Calculations on Be4OsGe [F-43m] (constrained to the Be4FeGe lattice) with r²SCAN (remark: doubtful) yield an elastic stiffness coefficient c12 of 145.3 GPa.

Calculations on Fe3As [Pm-3m] with SOGGA yield an elastic stiffness coefficient c12 of 72.22 GPa, an elastic stiffness coefficient c44 of 40.68 GPa, a maximum local spin moment of 2.049 μ_B, a Poisson's ratio (Voigt–Reuss–Hill average) of 0.399, an isotropic aggregate VP of 3.297 km s⁻¹ and a polycrystalline transverse sound velocity of 1.351 km s⁻¹.

Calculations on Ti3Si [Fm-3m] with optB86b-vdW yield an elastic stiffness coefficient c12 of 128.0 GPa, an elastic stiffness coefficient c44 of 70.38 GPa, a maximum local spin moment of 0.807 μ_B, a Poisson's ratio (Voigt–Reuss–Hill average) of 0.377, an isotropic aggregate VP of 6.303 km s⁻¹ and a polycrystalline transverse sound velocity of 2.799 km s⁻¹.